Simulation summary

[r2SCAN shifted to the HSE06 gap] Li2CePuS4 (space group P2/m): n(589 nm) for E ⊥ bc = 2.52, real part of the refractive index for E ∥ c at 589 nm = 2.99, n (E ∥ b, λ = 589 nm) = 3.58
[r2SCAN shifted to the HSE06 gap] NdMnAsO (space group P4/nmm): refractive index perpendicular to the c axis at 589 nm = 3.45, real part of the refractive index for E ∥ c at 589 nm = 3.13
[r2SCAN+U shifted to the HSE06 gap] K2BaMnV2O8 (space group P-3m1): refractive index perpendicular to the c axis at 589 nm = 1.98, real part of the refractive index for E ∥ c at 589 nm = 2.01
[r2SCAN shifted to the HSE06 gap] KScS4 (space group P4/nbm): refractive index perpendicular to the c axis at 589 nm = 2.83, real part of the refractive index for E ∥ c at 589 nm = 2.28